Au2La3Sb3 in No. 194; r2SCAN+rVV10; ratio of absorption cross-section to particle volume for a small sphere suspended in water at wavelengths of 400 to 700 nm 13 μm²/μm³; ratio of absorption cross-section to particle volume for a small sphere suspended in water at wavelengths of 700 to 1350 nm 3.5 μm²/μm³